DFT results

## Cd₃₀S₈Se₂₄Sn (P4̄3m, no. 215)
r2SCAN+rVV10 results
volume of the conventional unit cell: 1748 Å³
number of atoms in the cell: 63

## BaFeHO₂ (P4/mmm, no. 123)
DFT-PBEsol results
volume of the conventional unit cell (5 atoms): 57.58 Å³

## Co₄F₃Li₃O₄ (I4/mmm, no. 139)
DFT-PBE results
unit cell volume (28 atoms): 257.4 Å³

## RuTiV₂ (F4̄3m, no. 216)
PET-OMAD-S (machine-learned potential) results
cell volume V: 216.2 Å³
number of atoms in the cell: 16
volume per atom: 13.51 Å³

## NiFe2Se4 (C2/m)
DFT-PBEsol results
unit cell volume: 217.0 Å³
number of atoms in the cell: 14
volume per atom: 15.50 Å³

## AlBiO₆Pb₂ (I4/m, no. 87)
SevenNet-0 (machine-learned potential) results
unit-cell volume: 264.9 Å³
number of formula units Z: 2

## IrV (Pm3̄m, no. 221)
PET-OMat-S (machine-learned potential) results
volume of the conventional unit cell: 28.39 Å³
number of formula units Z: 1
volume per atom: 14.19 Å³

## InPSr₄ (P4/mmm, no. 123)
DFT (r2SCAN) results
cell volume V: 229.4 Å³
number of atoms in the cell: 6

## AlBCd₄Ir₄ (C2/m, no. 12)
PET-OMAD-S (machine-learned potential) results
cell volume (20 atoms): 325.5 Å³

## FeCoB2 (Imma)
DFT-PBEsol results
unit cell volume: 123.0 Å³
number of formula units Z: 4

## CCuNSe (P6₃mc, no. 186)
DFT (r2SCAN) results
unit cell volume: 156.3 Å³
number of atoms in the cell: 8

## Al5PAsSb3 (Imm2)
DFT (r2SCAN) results
volume of the unit cell: 522.5 Å³
number of formula units Z: 2

## PbSbSe2I (C2/m)
DFT-PBEsol results
unit cell volume (20 atoms): 629.5 Å³
volume per atom: 31.47 Å³

## Cu₄DyIn₃O₈ (R3̄m, no. 166)
r2SCAN+U results
conventional cell volume (hexagonal axes, Z = 3): 677.8 Å³
volume per atom: 14.12 Å³

## body-centered cubic Na
AM05 results
unit cell volume: 74.66 Å³
number of atoms in the cell: 2

## Ca3Ga3NbSi2O14 (P321)
hybrid DFT (HSE06) results
cell volume V (Z = 1): 284.3 Å³

## PtSr₃ (P6₃22, no. 182)
vdW-DF3-opt1 results
volume of the unit cell: 321.9 Å³
number of atoms in the cell: 8

## O₈Si₃Ti (P3₂21, no. 154)
hybrid DFT (HSE06) results
unit cell volume (36 atoms): 531.7 Å³

## CuPd₄Si₃ (P4/mmm, no. 123)
DFT-PBEsol results
unit cell volume (Z = 1): 108.2 Å³

## C₃IN (P2₁/m, no. 11)
rVV10 results
unit-cell volume (Z = 2): 203.9 Å³

## ferroelectric KDP (H₂KO₄P)
DFT-PBE results
volume of the conventional unit cell (Z = 8): 825.0 Å³

## omega-Ta
DFT (r2SCAN) results
cell volume V (3 atoms): 55.48 Å³

## S₃Zr₂ (P2₁/m, no. 11)
DFT (r2SCAN) results
volume of the unit cell: 412.0 Å³
number of atoms in the cell: 20
volume per atom: 20.60 Å³

## Ca₄Se₅Y (I4/mmm, no. 139)
DFT (r2SCAN) results
unit cell volume (Z = 2): 509.6 Å³

## Pd₂S₃Se (P3̄m1, no. 164)
rVV10 results
cell volume V: 228.2 Å³
number of atoms in the cell: 12

## GaIn₂O₆Sc (R3, no. 146)
MACE-MPA-0 (machine-learned potential) results
unit cell volume (hexagonal axes): 360.6 Å³
number of atoms in the cell: 30

## CaO₃Ti (P4mm, no. 99)
r2SCAN+D3(BJ)-ATM results
unit cell volume (Z = 1): 57.97 Å³

## GeO₆Si₂ (C2, no. 5)
DFT-PBEsol results
conventional cell volume: 234.7 Å³
number of atoms in the cell: 18

## Mg3BiAs2P (P63/mmc)
r2SCAN+rVV10 results
conventional cell volume (Z = 2): 334.7 Å³

## AsIn₂P (P4̄m2, no. 115)
GFN1-xTB (tight binding) results
cell volume: 109.0 Å³
number of formula units Z: 1

## Ag₃Cu₂InSn₂ (Amm2, no. 38)
DFT-PBEsol results
volume of the conventional unit cell: 288.2 Å³
number of formula units Z: 2
volume per atom: 18.01 Å³

## Sc2H2S (P63/mmc)
DFT (r2SCAN) results
unit cell volume: 125.1 Å³
number of atoms in the cell: 10